Ba2Mg5In5 (space group Pmmm); r2SCAN meta-GGA; electronic density of states at the Fermi level N(E_F): 0.42 per eV per atom
V2S (space group P4/nmm); r2SCAN+rVV10; maximum spin moment within an atomic sphere: 0.62 μ_B
Ni3CoSe6 (space group R3); r2SCAN meta-GGA; V/N: 17.2 Å³/atom
Au5Al4 (space group Immm); r2SCAN meta-GGA; ratio of absorption cross-section to particle volume for a small sphere suspended in water at wavelengths of 400 to 700 nm: 11 μm²/μm³; ratio of absorption cross-section to particle volume for a small sphere suspended in water at wavelengths of 700 to 1350 nm: 2.7 μm²/μm³